{"compound": "L12 Fe3Pd", "method": "revPBE", "net magnetic moment [μB/formula unit]": 8.48}
{"compound": "triclinic Mg23PtN16 (magnesium platinum nitride)", "space_group": "P1", "method": "r2SCANh", "net magnetic moment [μB/formula unit]": 0.00}
{"compound": "Li2CaSbH", "space_group": "P4/mmm", "method": "HSE06", "net magnetic moment [μB/formula unit]": 0.00}
{"compound": "Nb2Cu2B", "space_group": "C2/m", "method": "r2SCAN", "net magnetic moment [μB/formula unit]": 0.00}
{"compound": "In3NbS2", "space_group": "P-3m1", "method": "optB86b-vdW", "net magnetic moment [μB/formula unit]": 0.00}
{"compound": "triclinic FeW4(N2)2(N3)22Br", "space_group": "P1", "method": "r2SCAN+rVV10", "net magnetic moment [μB/formula unit]": 1.00}
{"compound": "orthorhombic CaTh2Sb3 (calcium thorium antimonide)", "space_group": "Immm", "method": "r2SCAN", "net magnetic moment [μB/formula unit]": 0.00}
{"compound": "Ti2Ir5GaB2", "space_group": "P4/mbm", "method": "r2SCAN", "net magnetic moment [μB/formula unit]": 0.00}
{"compound": "hexagonal InVS2Se2", "space_group": "P-6m2", "method": "optB88-vdW", "remark": "another spin order may be lower", "net magnetic moment [μB/formula unit]": 0.54}
{"compound": "tetragonal Si35C37", "space_group": "P-4m2", "method": "HSE06", "net magnetic moment [μB/formula unit]": 0.00}
{"compound": "monoclinic Hg2AsCl2", "space_group": "C2/m", "method": "r2SCAN", "net magnetic moment [μB/formula unit]": 0.00}
{"compound": "cubic Laves phase LaRu2", "method": "revPBE", "net magnetic moment [μB/formula unit]": 0.00}
{"compound": "orthorhombic MnCo2B2O6", "space_group": "Pnnm", "method": "PBE+U", "remark": "another spin order may be lower", "net magnetic moment [μB/formula unit]": 1.00}
{"compound": "orthorhombic BiTh2ON", "space_group": "Cmme", "method": "r2SCAN+rVV10", "net magnetic moment [μB/formula unit]": 0.00}
{"compound": "cubic LuCu6O8Cl", "space_group": "Fm-3m", "method": "r2SCAN", "net magnetic moment [μB/formula unit]": 2.00}
{"compound": "SrRu2Te5", "space_group": "Pca21", "method": "r2SCAN", "net magnetic moment [μB/formula unit]": 0.00}